| crystal | space group | method | E_f [eV/atom] |
|---|---|---|---|
| PtZrHf | Fmmm, #69 | DFT-r2SCAN | -0.8 |
| Sc3AlN | Pm-3m | DFT-r2SCAN | -1.2 |
| Be3B | Pnma, #62 | DFT-r2SCAN | 0.1 |
| BiIn5Ag2Ni2 | P3m1, #156 | r2SCAN+rVV10 | 0.0 |
| Ni2CrIn3O6 | C2/m, #12 | DFT-PBEsol | -1.1 |
| CrO5P | P4/n, #85 | r2SCAN+U+rVV10 | -2.1 |
| Nb2Si3C5 | P3m1, #156 | DFT-PBEsol | 0.1 |
| La4BiTe7 | P-42m | r2SCAN+rVV10 | -1.6 |
| Bi15O16Te2Cl15 | P4mm, #99 | HSE06+D3 | -1.3 |
| SnPbGe2 | Pmc21 | DFT-PBEsol | 0.2 |
| IrBa3O5 | Immm, #71 | DFT-PBEsol | -2.1 |
| Ba4N2HCl | R-3m, #166 | r2SCAN+rVV10 | -1.2 |